Computed values

formula & symmetry & theory & result \\
\hline
Np2O2IBr & P4mm & r2SCAN+rVV10 shifted to the HSE06 gap & real part of the refractive index at 589 nm with the electric field perpendicular to c 2.43; c-axis refractive index at 589 nm 2.24 \\
Sr$_{6}$PtAs$_{2}$N & #14 & r2SCAN+rVV10 shifted to the HSE06 gap & refractive index at 589 nm nearly parallel to a* 3.57; refractive index n along [010] at λ = 589 nm 3.75; refractive index at 589 nm at 6° to the c axis 4.21 \\
Rb$_{3}$EuF$_{6}$ & #166 & r2SCAN shifted to the HSE06 gap & real part of the refractive index at 589 nm with the electric field perpendicular to c 1.36; c-axis refractive index at 589 nm 1.35 \\
KMnScF$_{6}$ & #163 & r2SCAN+U shifted to the HSE06 gap & real part of the refractive index at 589 nm with the electric field perpendicular to c 1.44; c-axis refractive index at 589 nm 1.41 \\
C$_{26}$H$_{16}$CuN$_{4}$O$_{4}$ & #2 & r2SCAN+rVV10 shifted to the HSE06 gap & refractive index at 589 nm in a direction 38° from the a axis 1.67; index of refraction at 589 nm along a principal axis tilted 12° from b 1.77; refractive index at 589 nm at 45° to the c axis 2.03 \\
AgScGeS$_{3}$ & #62 & r2SCAN shifted to the HSE06 gap & refractive index n$_{a}$ at 589 nm 3.22; refractive index n along [010] at λ = 589 nm 3.39; c-axis refractive index at 589 nm 3.85 \\
WNCl$_{3}$ (tungsten nitride trichloride) & #2 & r2SCAN+rVV10 shifted to the HSE06 gap & index of refraction at 589 nm along a principal axis tilted 36° from b 2.34; refractive index at 589 nm in a direction 18° from the a axis 2.41; refractive index at 589 nm at 51° to the c axis 2.43 \\
ScSAt & #59 & r2SCAN shifted to the HSE06 gap + spin-orbit coupling & refractive index n$_{a}$ at 589 nm 3.38; refractive index n along [010] at λ = 589 nm 2.75; c-axis refractive index at 589 nm 2.87 \\
Tl5AtF8 & I-4 & r2SCAN shifted to the HSE06 gap + spin-orbit coupling & real part of the refractive index at 589 nm with the electric field perpendicular to c 2.03; c-axis refractive index at 589 nm 1.95 \\
Na2AgGdBr6 & C2 & r2SCAN+rVV10 shifted to the HSE06 gap & refractive index at 589 nm for light polarized nearly perpendicular to the ab plane 1.79; refractive index at 589 nm in a direction 5° from the a axis 1.80; refractive index n along [010] at λ = 589 nm 1.81 \\
InGaAl2Cl8 & P-3m1 & r2SCAN+rVV10 shifted to the HSE06 gap & real part of the refractive index at 589 nm with the electric field perpendicular to c 1.71; c-axis refractive index at 589 nm 1.77 \\
C$_{12}$H$_{15}$N$_{7}$O$_{2}$ & #11 & r2SCAN+rVV10 shifted to the HSE06 gap & refractive index n along [010] at λ = 589 nm 1.52; refractive index at 589 nm at 6° to the c axis 1.90; refractive index at 589 nm nearly parallel to a* 2.04 \\
CaIrF$_{6}$ & #12 & r2SCAN+rVV10 shifted to the HSE06 gap & index of refraction at 589 nm along a principal axis tilted 14° from b 1.64; refractive index at 589 nm at 11° to the c axis 1.68; refractive index at 589 nm in a direction 22° from the a axis 1.72 \\
Na$_{3}$PuS$_{4}$ & #13 & r2SCAN shifted to the HSE06 gap & refractive index at 589 nm at 39° to the c axis 2.47; index of refraction at 589 nm along a principal axis tilted 40° from b 2.62; refractive index at 589 nm at 52° to the c axis 2.88 \\
Rb3SiS3 & C2/m & r2SCAN+rVV10 shifted to the HSE06 gap & refractive index at 589 nm at 45° to the c axis 1.96; refractive index at 589 nm in a direction 20° from the a axis 1.99; refractive index n along [010] at λ = 589 nm 2.00 \\
AgAlTeS & #9 & r2SCAN+rVV10 shifted to the HSE06 gap & c-axis refractive index at 589 nm 2.66; refractive index n along [010] at λ = 589 nm 2.75; refractive index along a* (λ = 589 nm) 2.78 \\
BaGdAuTe3 & Cmcm & r2SCAN+rVV10 shifted to the HSE06 gap & refractive index n$_{a}$ at 589 nm 3.51; refractive index n along [010] at λ = 589 nm 3.47; c-axis refractive index at 589 nm 3.67 \\
C$_{18}$H$_{10}$Cl$_{2}$N$_{2}$ & #14 & r2SCAN+rVV10 shifted to the HSE06 gap & refractive index at 589 nm at 19° to the c axis 1.70; refractive index n along [010] at λ = 589 nm 2.08; refractive index at 589 nm in a direction 29° from the a axis 2.68 \\
Ca$_{2}$NbWO$_{6}$ & #14 & r2SCAN+U shifted to the HSE06 gap & refractive index at 589 nm for light polarized nearly perpendicular to the ab plane 1.87; refractive index n along [010] at λ = 589 nm 1.85; refractive index at 589 nm in a direction 8° from the a axis 1.98 \\
Ge4Se9 & Pca21 & r2SCAN+rVV10 shifted to the HSE06 gap & refractive index n$_{a}$ at 589 nm 2.95; refractive index n along [010] at λ = 589 nm 2.75; c-axis refractive index at 589 nm 2.62 \\
Cs$_{2}$Rb$_{3}$CuSb$_{2}$ & #166 & r2SCAN+rVV10 shifted to the HSE06 gap & real part of the refractive index at 589 nm with the electric field perpendicular to c 3.11; c-axis refractive index at 589 nm 3.95 \\
C$_{10}$H$_{12}$Cl$_{2}$O$_{4}$ & #14 & r2SCAN+rVV10 shifted to the HSE06 gap & refractive index at 589 nm at 37° to the c axis 1.56; refractive index n along [010] at λ = 589 nm 1.74; refractive index at 589 nm in a direction 45° from the a axis 2.11 \\
PdAsS & Pbcn & r2SCAN+rVV10 shifted to the HSE06 gap & refractive index n$_{a}$ at 589 nm 3.78; refractive index n along [010] at λ = 589 nm 4.86; c-axis refractive index at 589 nm 4.38 \\
K$_{3}$Cd$_{2}$PdF$_{9}$ & #164 & r2SCAN shifted to the HSE06 gap & real part of the refractive index at 589 nm with the electric field perpendicular to c 1.54; c-axis refractive index at 589 nm 1.52 \\